Computed values

## Ti5AlSb3 (space group P6_3/mcm, #193)
DFT (r2SCAN) results
imaginary part of the dielectric constant due to interband transitions at 3 eV: 12
imaginary part of the dielectric constant due to interband transitions at 5 eV: 12